Q: What does r2SCAN give for Al4Co2Mn (R-3m, rhombohedral)?
A: The unit cell volume (hexagonal axes) is 277.2 Å³ and the number of atoms in the cell is 21.

Q: What does PBE give for GaAuTe2 (I4/mcm, tetragonal)?
A: The unit cell volume (Z = 4) is 404.6 Å³ and the volume per atom is 25.29 Å³.

Q: What does r2SCAN give for Pd5Pt3 (I-4m2)?
A: The volume of the unit cell is 240.5 Å³ and the number of atoms in the cell is 16.

Task: estimate the HSE06 result for Rb3NbO4 (I4/mmm).
Answer: cell volume V (16 atoms) 294.7 Å³

Task: estimate the r2SCAN result for Au2K2RbCsP2 (Pm, monoclinic).
Answer: volume of the conventional unit cell 246.1 Å³, number of atoms in the cell 8 and volume per atom 30.76 Å³

Task: estimate the r2SCAN result for Ni2Pt6Nb (C2/m, monoclinic).
Answer: cell volume (18 atoms) 260.8 Å³

Task: estimate the r2SCAN result for CaFe2ScN3 (Pmmn).
Answer: unit cell volume 683.8 Å³, number of atoms in the cell 56 and volume per atom 12.21 Å³

Task: estimate the PBEsol+D3(BJ) result for AlHg2CuSe4 (I-42m, tetragonal).
Answer: volume of the conventional unit cell (16 atoms) 393.3 Å³ and volume per atom 24.58 Å³